Ge4As7N [R3, rhombohedral], constrained to the Si4As7N lattice
functional: DFT (r2SCAN)
lowest optical phonon at the zone centre (negative if imaginary): 48.67 cm⁻¹